{"formula": "GeSi2Sn", "sg": "P31m, no. 157", "xc": "GFN1-xTB (tight binding)", "cell volume [Å³]": 297.7, "number of formula units Z": 3, "volume per atom [Å³]": 24.80}
{"formula": "AsClTi", "sg": "P3m1, no. 156", "xc": "DFT (LDA)", "volume of the conventional unit cell (Z = 1) [Å³]": 58.61}
{"formula": "CoGeSi", "sg": "Pnma, no. 62", "xc": "DFT (r2SCAN)", "cell volume V (12 atoms) [Å³]": 160.5, "volume per atom [Å³]": 13.37}
{"formula": "6H-MnO3Sr", "xc": "DFT (r2SCAN)", "volume of the unit cell [Å³]": 339.6, "number of atoms in the cell": 30}
{"formula": "C2SiTi", "sg": "P3m1, no. 156", "xc": "MACE-MPA-0 (machine-learned potential)", "unit-cell volume (8 atoms) [Å³]": 95.56}
{"formula": "SrZrTeO6", "sg": "P312", "xc": "PBE0", "cell volume V (Z = 1) [Å³]": 133.8, "volume per atom [Å³]": 14.86}
{"formula": "B2Co3Ta", "sg": "P6/mmm, no. 191", "xc": "DFT (r2SCAN)", "unit-cell volume (6 atoms) [Å³]": 57.90, "volume per atom [Å³]": 9.650}
{"formula": "Au3Pd", "sg": "I4/mmm, no. 139", "xc": "DFT (r2SCAN)", "conventional cell volume [Å³]": 134.6, "number of formula units Z": 2, "volume per atom [Å³]": 16.82}